Task: estimate the r²SCAN+rVV10 result for rhombohedral LiVF6 (space group R-3).
Answer: net magnetic moment 0.00 μB/atom

Q: What does r²SCAN+U give for triclinic Mn3Sb2O6 (space group P1)?
A: The net magnetic moment is 0.45 μB/atom.

Task: estimate the r²SCAN+rVV10 result for Ge2ClF3 (space group P-3m1).
Answer: net magnetic moment 0.00 μB/atom

Task: estimate the r²SCAN+rVV10 result for trigonal Gd2GeCl2 (space group P-3m1).
Answer: net magnetic moment 0.00 μB/atom

Q: What does r²SCAN give for orthorhombic HfOsSi (space group Pnma)?
A: The net magnetic moment is 0.00 μB/atom.

Q: What does r²SCAN give for tetragonal Sr2MnSnO6 (space group I4/m)?
A: The net magnetic moment is 0.00 μB/atom.

Q: What does GGA-PBE give for orthorhombic Li2YSi (space group Cmcm)?
A: The net magnetic moment is 0.00 μB/atom.

Q: What does r²SCAN give for rhombohedral ordered Mg2.5Hg0.5Ga1.5Al0.5 (space group R3m)?
A: The net magnetic moment is 0.00 μB/atom.

Task: estimate the r²SCAN result for hexagonal LiFeAlH6 (space group P6322).
Answer: net magnetic moment 0.00 μB/atom

Q: What does r²SCAN+rVV10 give for trigonal Sn4Se3Cl2 (space group P-3m1)?
A: The net magnetic moment is 0.00 μB/atom.

Task: estimate the r²SCAN result for tetragonal Mg4In4Sn (space group I4/mmm).
Answer: net magnetic moment 0.00 μB/atom

Q: What does r²SCAN give for orthorhombic Sr2Mg2Zn (space group Immm)?
A: The net magnetic moment is 0.00 μB/atom.

Q: What does r²SCAN give for BaNiZnP4 (space group I-4m2)?
A: The net magnetic moment is 0.00 μB/atom.

Q: What does r²SCAN+rVV10 give for orthorhombic Cs2Co2O5 (space group Cccm)?
A: The net magnetic moment is 0.00 μB/atom.

Task: estimate the r²SCAN result for triclinic CsSnPO4 (space group P-1).
Answer: net magnetic moment 0.00 μB/atom

Q: What does GGA-PBE give for tetragonal TaVRu2 (space group P4/mmm)?
A: The net magnetic moment is 0.00 μB/atom.

Q: What does HSE give for trigonal Ca2SnS3 (space group P-3m1)?
A: The net magnetic moment is 0.00 μB/atom.

Q: What does r²SCAN+rVV10 give for orthorhombic K3NbTe2S2 (space group Fmm2)?
A: The net magnetic moment is 0.00 μB/atom.

Q: What does r²SCAN give for tetragonal Mn4PdPt (space group P4/mmm)?
A: The net magnetic moment is 0.00 μB/atom.

Task: estimate the HSE result for trigonal Rb2TeO3 (space group P-3m1).
Answer: net magnetic moment 0.00 μB/atom

Q: What does GGA-PBE give for KGdGeSe4 (space group P21)?
A: The net magnetic moment is 0.00 μB/atom.

Q: What does r²SCAN give for trigonal YTi3Fe6Co2 (space group P3m1)?
A: The net magnetic moment is 1.09 μB/atom.

Task: estimate the r²SCAN result for hexagonal BaAgSi (space group P63/mmc).
Answer: net magnetic moment 0.00 μB/atom

Task: estimate the GGA-PBEsol result for hexagonal Sr2PdGa3 (space group P-6m2).
Answer: net magnetic moment 0.00 μB/atom